{"formula": "TiTaMg2", "sg": "P4/mmm", "xc": "PBEsol", "conventional cell volume (Z = 1) [Å³]": 74.31}